DFT results

| formula | space group | system | functional | remark | result |
|---|---|---|---|---|---|
| RbSmO₂ | R3̄m | samarium-site europium, growth conditions most conducive to defect formation | r2SCAN with HSE06 band edges | - | E_form at the VBM (q = +2) -1.73 eV; E_form at the VBM (q = -1) 3.62 eV |
| BiSnBS4 | P21 | Si on B's site, in the growth that favours it most | r2SCAN+rVV10 with HSE06 band edges | - | E_form at the VBM (q = +1) -0.18 eV; E_form at the VBM (q = 0) 1.07 eV; E_form at the VBM (q = -1) 2.65 eV |
| Ba2ScSbO6 | Fm-3m | Si on Sb's site, in the growth that favours it most | r2SCAN with HSE06 band edges | further charges may be stable | E_form at the VBM (q = 0) 2.96 eV; E_form at the VBM (q = -1) 4.29 eV |
| RbZr2(PO4)3 | R-3c | Ta on Zr's site, in the growth that favours it most | r2SCAN with HSE06 band edges | - | E_form at the VBM (q = +1) -3.59 eV; E_form at the VBM (q = -1) 6.95 eV |